{"formula": "YNbN2 (yttrium niobium nitride)", "sg": "P63/mmc", "xc": "MACE-MPA-0 (machine-learned potential)", "volume of the unit cell [Å³]": 97.92, "number of atoms in the cell": 8}
{"formula": "yttrium lithium fluoride", "sg": "R-3m", "xc": "PET-MAD-S 1.6 (machine-learned potential)", "volume of the unit cell (hexagonal axes) [Å³]": 227.2, "number of atoms in the cell": 18}
{"formula": "AuCuSb2O2Se2", "sg": "P-4m2", "xc": "MACE-MPA-0 (machine-learned potential)", "volume of the unit cell (8 atoms) [Å³]": 143.3}
{"formula": "SrGe2", "sg": "P-3m1", "xc": "r2SCAN", "volume of the unit cell [Å³]": 76.11, "number of atoms in the cell": 3}